crystal	symmetry	method	result
cubic Ag2O	Pn-3m	PBE	volume of the conventional unit cell 111.4 Å³; number of formula units Z 2
cubic Ti3Sb	-	CHGNet 0.3.0 (machine-learned potential)	volume of the conventional unit cell 142.8 Å³; number of formula units Z 2
RePd2	Cmcm	r²SCAN	volume of the conventional unit cell (Z = 4) 175.1 Å³
strontiofluorite (SrF2)	-	HSEsol	volume of the conventional unit cell 188.9 Å³; number of formula units Z 4
CuBiBr2I2	P2/m	PET-OMAD-S+D3(BJ) (machine-learned potential)	volume of the conventional unit cell (Z = 1) 173.7 Å³; volume per atom 28.94 Å³
AgSbTe	C2/m	r²SCAN+rVV10	volume of the conventional unit cell (12 atoms) 334.3 Å³
PbNb6Se16	Amm2	PBEsol	volume of the conventional unit cell (46 atoms) 1167 Å³; volume per atom 25.38 Å³
Mg2SnSiN4	I-4	PBEsol	volume of the conventional unit cell 195.3 Å³; number of atoms in the cell 16